Q: What does PBEsol give for MoMnP₂ (No. 194)?
A: The unit cell volume is 104.6 Å³, the number of atoms in the cell is 8 and the volume per atom is 13.08 Å³.

Task: estimate the PBEsol result for half-Heusler PdScSb (No. 216).
Answer: unit cell volume (12 atoms) 249.0 Å³ and volume per atom 20.75 Å³

Task: estimate the r2SCAN+rVV10 result for LaOS (No. 12).
Answer: unit cell volume 229.2 Å³, number of atoms in the cell 12 and volume per atom 19.10 Å³

Task: estimate the r2SCAN result for Sn₄Co₈CaSr (No. 97).
Answer: unit cell volume 492.4 Å³ and number of formula units Z 2